r²SCAN+rVV10 predicts that triclinic AuAg₂TlBr₆ (P1) has a nearest neighbours (Au–Br) of 2.46 Å, a nearest neighbours (Ag–Br) of 2.62 Å and a nearest neighbours (Tl–Br) of 3.22 Å.
DFT (r2SCAN) predicts that Rb3ScV2O8 (P-3m1) has a nearest neighbours (V–O) of 1.65 Å, a nearest neighbours (Sc–O) of 2.12 Å and a nearest neighbours (Rb–O) of 2.74 Å.
DFT (r2SCAN) predicts that tetragonal Al₂Ir₂Mn₂TiHf (P4̄m2) has a nearest neighbours (Mn–Al) of 2.65 Å, a nearest neighbours (Ti–Mn) of 2.65 Å, a nearest neighbours (Ir–Al) of 2.66 Å, a nearest neighbours (Ti–Ir) of 2.66 Å and a nearest neighbours (Hf–Ir) of 2.74 Å.
DFT (r2SCAN) predicts that tetragonal ThSiSe (I4/mmm) has a nearest neighbours (Si–Si) of 2.83 Å and a nearest neighbours (Th–Se) of 3.01 Å.
DFT (r2SCAN) gives rhombohedral Co₃LaSi₇ (R3̄c) a nearest neighbours (Co–Si) of 2.32 Å and a nearest neighbours (La–Co) of 3.00 Å.
DFT (r2SCAN) predicts that tetragonal Ga₂ZnIr₂TiLi₂ (P4̄m2) has a nearest neighbours (Li–Ga) of 2.54 Å, a nearest neighbours (Li–Zn) of 2.54 Å, a nearest neighbours (Ir–Ga) of 2.59 Å and a nearest neighbours (Ti–Ir) of 2.59 Å.
DFT (r2SCAN) predicts that monoclinic RhZn₂F₈ (C2/m) has a nearest neighbours (Rh–F) of 1.91 Å and a nearest neighbours (Zn–F) of 1.92 Å.
r²SCAN+rVV10 gives YPSe2S2 (P-1) a nearest neighbours (P–S) of 2.00 Å, a nearest neighbours (P–Se) of 2.22 Å and a nearest neighbours (Y–S) of 2.72 Å.
r²SCAN+U gives orthorhombic U₂TlO₆ (Imma) a nearest neighbours (U–O) of 2.07 Å and a nearest neighbours (Tl–O) of 2.57 Å.
DFT (r2SCAN) predicts that CuFeS2 (I-42d) has a nearest neighbours (Fe–S) of 2.26 Å and a nearest neighbours (Cu–S) of 2.28 Å.
r²SCAN+rVV10 predicts that tetragonal Ac₂ONI (I4̄m2) has a nearest neighbours (Ac–N) of 2.45 Å, a nearest neighbours (Ac–O) of 2.45 Å and a nearest neighbours (Ac–I) of 3.86 Å.
r²SCAN+U gives CsTl2NpBr6 (P21/c) a nearest neighbours (Np–Br) of 2.90 Å, a nearest neighbours (Tl–Br) of 3.26 Å and a nearest neighbours (Cs–Br) of 3.50 Å.
DFT (r2SCAN) predicts that monoclinic Ag₂B₂Se₃S (C2) has a nearest neighbours (B–S) of 1.92 Å, a nearest neighbours (B–Se) of 2.09 Å and a nearest neighbours (Ag–S) of 2.58 Å.
DFT (r2SCAN) predicts that ScIrPtGa (Pmmm) has a nearest neighbours (Pt–Ga) of 2.74 Å and a nearest neighbours (Sc–Ir) of 2.74 Å.
DFT (r2SCAN) predicts that orthorhombic In₃La₂Ge₃ (Pmmm) has a nearest neighbours (In–Ge) of 3.12 Å, a nearest neighbours (La–Ge) of 3.12 Å and a nearest neighbours (In–In) of 3.25 Å.
DFT (r2SCAN) gives monoclinic SnPtPd (P2₁/m) a nearest neighbours (Pd–Sn) of 2.64 Å and a nearest neighbours (Pt–Sn) of 2.71 Å.
DFT (r2SCAN) gives orthorhombic Al₆Ru₅Mn (Cmmm) a nearest neighbours (Ru–Al) of 2.52 Å and a nearest neighbours (Mn–Al) of 2.64 Å.
r²SCAN+rVV10 predicts that tetragonal osmium(VIII) oxide (OsO₄) (I4̄2m) has a nearest neighbours (Os–O) of 1.70 Å.
DFT (r2SCAN) gives Pd4Au3Pb (I4/mmm) a nearest neighbours (Pd–Au) of 2.80 Å and a nearest neighbours (Pd–Pb) of 2.84 Å.
DFT (r2SCAN) gives Y3Pd12Bi (P4/mmm) a nearest neighbours (Pd–Pd) of 2.87 Å, a nearest neighbours (Y–Pd) of 2.87 Å and a nearest neighbours (Pd–Bi) of 2.88 Å.
DFT (r2SCAN) gives monoclinic Ga₁₁AuBa (C2/m) a nearest neighbours (Au–Ga) of 2.65 Å, a nearest neighbours (Ga–Ga) of 2.65 Å and a nearest neighbours (Ba–Ga) of 3.42 Å.
DFT (r2SCAN) gives orthorhombic Al₂Ca₃N₄ (P2₁2₁2₁) a nearest neighbours (Al–N) of 1.83 Å and a nearest neighbours (Ca–N) of 2.31 Å.
DFT (r2SCAN) gives cubic IrRuMnTa (F4̄3m) a nearest neighbours (Mn–Ru) of 2.69 Å, a nearest neighbours (Ta–Ir) of 2.69 Å and a nearest neighbours (Ta–Ru) of 2.69 Å.
DFT (r2SCAN) gives orthorhombic InPtLa₂ (Cmcm) a nearest neighbours (La–Pt) of 2.95 Å and a nearest neighbours (Pt–In) of 3.00 Å.
DFT (r2SCAN) predicts that Zr3P (Pnma) has a nearest neighbours (Zr–P) of 2.69 Å.
DFT (r2SCAN) gives Na2LiScCl6 (R3) a nearest neighbours (Sc–Cl) of 2.48 Å, a nearest neighbours (Li–Cl) of 2.51 Å and a nearest neighbours (Na–Cl) of 2.75 Å.
DFT (r2SCAN) gives tetragonal Co₂CaSi₂ (P4/nmm) a nearest neighbours (Co–Si) of 2.27 Å and a nearest neighbours (Ca–Co) of 2.99 Å.
DFT (r2SCAN) gives Ni4PdIn (F-43m) a nearest neighbours (Ni–Ni) of 2.37 Å, a nearest neighbours (Ni–In) of 2.79 Å and a nearest neighbours (Ni–Pd) of 2.79 Å.
DFT (r2SCAN) predicts that Ba2Pt3SnO12 (Cm) has a nearest neighbours (Pt–O) of 1.93 Å, a nearest neighbours (Sn–O) of 2.04 Å and a nearest neighbours (Ba–O) of 2.70 Å.
r²SCAN+rVV10 gives tetragonal Pb₄CaSe₅ (I4/mmm) a nearest neighbours (Ca–Se) of 2.96 Å and a nearest neighbours (Pb–Se) of 3.02 Å.
r²SCAN+rVV10 predicts that monoclinic AuS₃O₉F₃ (P2₁/c) has a nearest neighbours (S–O) of 1.41 Å, a nearest neighbours (S–F) of 1.53 Å and a nearest neighbours (Au–O) of 1.98 Å.
r²SCAN+rVV10 gives monoclinic Am₂AgCl₈ (C2/m) a nearest neighbours (Ag–Cl) of 2.55 Å and a nearest neighbours (Am–Cl) of 2.72 Å.